[r2SCAN+rVV10] TlSn₂SbO₈ (Immm, No. 71): formation energy per atom = -1.59 eV atom⁻¹